Calculated properties

formula; symmetry; case; functional; result
tetragonal BaIrAsF; P4/nmm; -; r²SCAN; bulk modulus 87 GPa
tetragonal NaHf4Cu2Si4As2Se2Cl; I4/mmm; -; r²SCAN+rVV10; "average surface energy γ_avg of the Wulff particle 0.49 J m-2; relative area of the most exposed facet family in the Wulff construction 75 %; equilibrium morphology flatness 6.64; particle elongation (Gibbs–Wulff construction) 1; equilibrium crystal shape (ECS) sphericity Ψ 0.55; ΔEf (5 nm particle) -0.839 eV per atom"
orthorhombic LiSr2NH2; Pnma; (001) slab, terminated by H (out of LiH) over Li (out of LiH) and Sr; r²SCAN; "occupied surface-state level above the bulk VBM 0.15 eV; mean of the two principal surface stresses (tension positive) -0.3 N/m"
monoclinic CaSnGeO5; C2/c; -; HSE; calculated bandgap 4.53 eV